Crystal, Symmetry, System, Method, Work function [eV]
(110)-oriented Ca5InAl2 surface, I4/mcm, "top layer 2 Ca, then Ca2In2", DFT (r2SCAN), 2.95
(001)-oriented Sc2InN surface, Cmcm, 4.5 Å film, MS1, 3.14
(112)-oriented Cu3FeS4 surface, I-42m, "top layer 0.5 S (out of 4 S), then Cu3Fe", DFT (r2SCAN), 5.76
Y5Cu4Ga, P4/mmm, "(110) surface, 9.7 Å film", r2SCAN+D3(BJ), 3.35
MgIn3, Pm-3m, "(100) surface, ending in MgIn over 2 In", DFT (r2SCAN), 3.95
(100)-oriented AuSn surface, P2_1/m, "top layer Au, then Sn", DFT (r2SCAN), 4.41
(211)-oriented NiSb3 surface, Im-3, "top layer 2 Sb, then Sb", DFT (r2SCAN), 4.56
(001)-oriented GdCu2Sn2 surface, P4/nmm, "top layer Cu, then 2 Sn", DFT (r2SCAN), 3.99
(10-10)-oriented Hf2ZnN surface, P6_3/mmc, -, DFT (r2SCAN), 3.53
(101)-oriented Pr5B2C5 surface, P4/ncc, "top layer C, then 2 Pr", DFT (r2SCAN), 2.31
(100)-oriented B19 MgCd surface, -, -, DFT (r2SCAN), 4.01
(101)-oriented ruthenium monosilicide surface, Pnma, -, DFT (PBEsol), 5.06
(100)-oriented B2 AuZn surface, Pm-3m, "top layer half a plane of Zn, then Au", DFT (r2SCAN), 4.21
Ba3Pt2O7, Cc, "(130) surface, ending in Ba over Ba3O2", DFT (r2SCAN), 2.78
(100)-oriented LaCo8Si5 surface, I4/mcm, -, DFT (r2SCAN), 3.74
(010)-oriented TiW5 surface, Cmmm, "top layer TiW, then 2 W", DFT (r2SCAN), 3.86